DFT results

Crystal & Space group & System & Theory & Calculated band gap [eV] \\
\hline
orthorhombic HfZrAl$_{5}$Si & #25 & - & DFT-r2SCAN & 0.00 \\
K2ThCl6 & P21/c & - & DFT-HSE06 & 6.60 \\
triclinic C$_{20}$H$_{20}$S$_{2}$ & #2 & P = 2 GPa & r²SCAN+D3(BJ) & 2.65 \\
monoclinic Ba$_{3}$Mn$_{2}$Ge$_{4}$O$_{14}$ & #5 & - & DFT-HSE06 & 3.22 \\
NaYAs2O7 & C2 & -2% uniaxial strain along [100] & r²SCAN+D3(BJ)-ATM & 4.64 \\
tetragonal SrAuZn$_{3}$ & #107 & - & DFT-r2SCAN & 0.00 \\
tetragonal RePt$_{3}$ & #139 & - & WC & 0.00 \\
monoclinic HgZn$_{2}$Se$_{3}$ & #9 & - & DFT-HSE06 & 1.39 \\